Crystal	Symmetry	Functional	Result
ordered Ga0.5Al0.5P	R3m	LDA	cell volume V (hexagonal axes, 12 atoms) 238.9 Å³
PtIrScZn	F-43m	PET-MAD-S 1.6 (machine-learned potential)	volume of the unit cell (16 atoms) 244.1 Å³
PbGe5	P2_1/m	PET-OMat-S (machine-learned potential)	cell volume (12 atoms) 323.7 Å³
magnesium pyroarsenate (Mg2As2O7)	C2/c	r2SCAN	unit cell volume (Z = 4) 537.7 Å³
ZnFe6Si	R-3m	PET-OMat-S (machine-learned potential)	volume of the conventional unit cell (hexagonal axes, Z = 3) 270.1 Å³
InCuNi	F-43m	HSE06	unit cell volume (12 atoms) 199.7 Å³
Pr2MnIr2	C2/m	PET-OMat-S (machine-learned potential)	unit cell volume (20 atoms) 438.5 Å³; volume per atom 21.93 Å³
Hf4C3N	Cmmm	MACE-MPA-0 (machine-learned potential)	volume of the conventional unit cell 196.1 Å³; number of formula units Z 2; volume per atom 12.25 Å³
Sc3Se2P2	C2/m	N12	cell volume V (Z = 2) 288.3 Å³; volume per atom 20.59 Å³
InAg	C2/m	vdW-DF-C09	conventional cell volume (Z = 2) 81.46 Å³
Cu2BaO2	I4_1/amd	PBEsol	volume of the conventional unit cell (Z = 4) 320.7 Å³
La3ScPt4	P4/mmm	r2SCAN	volume of the unit cell 180.6 Å³; number of formula units Z 1
Fe5Sb2	Ibam	r2SCAN	unit cell volume (Z = 4) 416.1 Å³; volume per atom 14.86 Å³
Ti2HfO6	P4_2/mnm	r2SCAN	unit cell volume 199.6 Å³; number of formula units Z 2
BiTaO4	I41/a	HISS+SOC	cell volume 315.6 Å³; number of formula units Z 4
monoclinic KO3Cl	P21/m	MACE-MPA-0 (machine-learned potential)	cell volume 191.4 Å³; number of atoms in the cell 10
Co2LaAs2	I4/mmm	SevenNet-0 (machine-learned potential)	cell volume (10 atoms) 174.4 Å³
ZrP2O6F2	P-3m1	HSE06+D3(BJ)	conventional cell volume 147.9 Å³; number of atoms in the cell 11
praseodymium scandate (PrScO3)	Pnma	r2SCAN0	unit cell volume 259.8 Å³; number of formula units Z 4; volume per atom 12.99 Å³
ferroelectric lithium tantalate	-	PBEsol	unit cell volume (hexagonal axes, 30 atoms) 315.3 Å³
Pd2BaS4	P2_1/m	PET-OMat-S (machine-learned potential)	cell volume (Z = 2) 321.9 Å³
alpha-quartz silica	-	PBEsol	volume of the conventional unit cell 116.1 Å³; number of atoms in the cell 9
TiSnSr2O6	Pmm2	PBEsol	unit cell volume (10 atoms) 126.4 Å³
SnZnCu2Se3Te	Cm	SevenNet-0 (machine-learned potential)	unit cell volume 404.6 Å³; number of formula units Z 2